crystal  space group  method  remark  result
Nb2Mo2Se5Te3  Pm  r2SCAN+rVV10  -  cell volume 281.5 Å³; number of atoms in the cell 12
IrLa2  P-3m1, trigonal  PBEsol  -  unit-cell volume 100.0 Å³; number of formula units Z 1; volume per atom 33.34 Å³
AsInTe3  P21/m, monoclinic  r2SCAN+rVV10  -  cell volume 301.8 Å³; number of atoms in the cell 10
F13K3Na2Th2  Amm2, orthorhombic  r2SCAN  -  cell volume V 613.2 Å³; number of formula units Z 2; volume per atom 15.33 Å³
stannite Cu2ZnSiTe4  I-42m  BEEF-vdW  -  unit cell volume (16 atoms) 448.6 Å³
Hg2Mg  I4/mmm, tetragonal  SevenNet-0 (machine-learned potential)  doubtful: it relaxed to a cell whose proportions differ from the given one's by over 8%  volume of the unit cell (Z = 2) 137.7 Å³; volume per atom 22.95 Å³
Co  Im-3m  PBEsol  -  cell volume 21.22 Å³; number of atoms in the cell 2
BaGaLi3Te4  P-43m, cubic  r2SCAN  -  cell volume (9 atoms) 301.8 Å³
La4Mn7CoGe4  R3m  PET-OMat-S (machine-learned potential)  -  cell volume V (hexagonal axes) 933.4 Å³; number of formula units Z 3
AlBF8Mg  Cm, monoclinic  PBEsol+D3(BJ)  -  conventional cell volume 264.2 Å³; number of atoms in the cell 22
AsLi2SSe3Tl  Cm, monoclinic  SevenNet-0 (machine-learned potential)  doubtful: it relaxed to a cell whose proportions differ from the given one's by over 8%  conventional cell volume 401.1 Å³; number of formula units Z 2
NNb  P63mc, hexagonal  MACE-MPA-0 (machine-learned potential)  -  cell volume (Z = 2) 51.84 Å³; volume per atom 12.96 Å³
Mg2O6ScW  R3, rhombohedral  SevenNet-0 (machine-learned potential)  -  unit cell volume (hexagonal axes, 30 atoms) 339.5 Å³
Nb5W3  P4/mmm, tetragonal  r2SCAN  -  unit cell volume 136.8 Å³; number of atoms in the cell 8
CaF2-type NiSi2  -  GFN1-xTB (tight binding)  -  unit cell volume (12 atoms) 179.7 Å³; volume per atom 14.97 Å³
Be4Pd2SSe5  P-4m2, tetragonal  r2SCAN  -  unit cell volume (12 atoms) 218.5 Å³